Computed values

We ran r2SCAN-L on TiGaAl2 in I4/mmm and found that its volume of the unit cell is 124.1 Å³ and its number of formula units Z is 2.

We ran PET-MAD-S 1.6+D3(BJ) (machine-learned potential) on monoclinic SnSSe in C2/m and found that its volume of the unit cell is 295.6 Å³ and its number of atoms in the cell is 12.

When Cu3PS4 in I-42m is calculated with HSE06, the volume of the unit cell is 281.6 Å³ and the number of formula units Z is 2.

We ran r2SCAN+U on zinc-blende CoO and found that its volume of the unit cell is 95.20 Å³ and its number of atoms in the cell is 8.

When orthorhombic Cu3TaSe2Te2 in Cmm2 is calculated with PBEsol, the volume of the unit cell (Z = 2) is 377.9 Å³.

We ran r2SCAN on delafossite CuCrO2 and found that its volume of the unit cell (hexagonal axes) is 130.0 Å³ and its number of atoms in the cell is 12.

When orthorhombic PbGa2O5 in Cmcm is calculated with r2SCAN, the volume of the unit cell (Z = 4) is 399.0 Å³ and the volume per atom is 12.47 Å³.

We ran r2SCAN+rVV10 on triclinic C2H7CeO8S in P-1 and found that its volume of the unit cell (Z = 2) is 362.5 Å³ and its volume per atom is 9.540 Å³.

We ran PET-MAD-S 1.6 (machine-learned potential) on Pd5PbP in P4/mmm and found that its volume of the unit cell is 112.9 Å³, its number of formula units Z is 1 and its volume per atom is 16.13 Å³.

When monoclinic Na3LiC4N4 in Pm is calculated with r2SCAN, the volume of the unit cell is 286.3 Å³, the number of formula units Z is 1 and the volume per atom is 23.86 Å³.

When monoclinic Sm4TaN5 in C2/m is calculated with r2SCAN, the volume of the unit cell (20 atoms) is 291.8 Å³.

When rock-salt GaTe in Fm-3m is calculated with r2SCAN, the volume of the unit cell (Z = 4) is 201.5 Å³.

We ran r2SCAN on In4PAsSb2 in R3m and found that its volume of the unit cell (hexagonal axes) is 745.5 Å³, its number of atoms in the cell is 24 and its volume per atom is 31.06 Å³.

We ran r2SCANh on rhombohedral BPS3 in R-3 and found that its volume of the unit cell (hexagonal axes, Z = 6) is 607.5 Å³.

When tetragonal Os2Al2Si in I4/mmm is calculated with r2SCAN, the volume of the unit cell (10 atoms) is 132.6 Å³.

We ran MACE-MPA-0 (machine-learned potential) on trigonal TiMoN2 in P3m1 and found that its volume of the unit cell (8 atoms) is 79.22 Å³.

When tetragonal Mg4Zn3In in P4/mmm is calculated with r2SCAN+D3(BJ), the volume of the unit cell (8 atoms) is 146.1 Å³.

When Sn5SeTe4 in C2/m is calculated with PET-OMat-S (machine-learned potential), the volume of the unit cell is 636.1 Å³, the number of formula units Z is 2 and the volume per atom is 31.80 Å³.

When orthorhombic Rb3AuSi4 in Pmmn is calculated with r2SCAN, the volume of the unit cell is 511.8 Å³, the number of formula units Z is 2 and the volume per atom is 31.99 Å³.

We ran r2SCAN on orthorhombic CoNiAgCu in Pmm2 and found that its volume of the unit cell is 50.78 Å³, its number of atoms in the cell is 4 and its volume per atom is 12.70 Å³.

When cubic MgY3O in Pm-3m is calculated with r2SCAN, the volume of the unit cell is 113.0 Å³ and the number of atoms in the cell is 5.

When monoclinic Lu4Hf2Ta4SiC8 in P2/m is calculated with r2SCAN, the volume of the unit cell (19 atoms) is 268.5 Å³.

When KAs4O6I in P6/mmm is calculated with r2SCAN+rVV10, the volume of the unit cell is 217.2 Å³ and the number of atoms in the cell is 12.

When monoclinic HfCl2I2 in P2/c is calculated with LDA, the volume of the unit cell is 308.1 Å³, the number of formula units Z is 2 and the volume per atom is 30.81 Å³.

When B8 MgTe is calculated with PBE, the volume of the unit cell (4 atoms) is 106.6 Å³.

We ran PBEsol on orthorhombic ordered Hf0.5Ti0.5O2 in Pnc2 and found that its volume of the unit cell is 133.6 Å³ and its number of atoms in the cell is 12.

We ran r2SCAN on NbMoGe2Si2 in Amm2 and found that its volume of the unit cell is 177.7 Å³ and its number of formula units Z is 2.

When tetragonal CdZn3O4 in I-42m is calculated with HSE06, the volume of the unit cell is 206.4 Å³ and the number of formula units Z is 2.

We ran r2SCAN on monoclinic BaSr4N2Te2 in C2/m and found that its volume of the unit cell is 571.1 Å³ and its number of formula units Z is 2.

We ran Tersoff (force field) on orthorhombic Si3Ge5 in Pmm2 and found that its volume of the unit cell is 172.8 Å³ and its number of formula units Z is 1.

When beta-ZrMo2O8 is calculated with PET-OMat-S (machine-learned potential), the volume of the unit cell (Z = 4) is 596.2 Å³.

When hexagonal LaCO3F in P-62m is calculated with r2SCAN, the volume of the unit cell (18 atoms) is 224.4 Å³.